- monoclinic SSeSn (C2/m), nanosheet, 3-layer-thick film: MACE-MPA-0+D3(BJ) (machine-learned potential) energy of cleavage 0.38 J/m²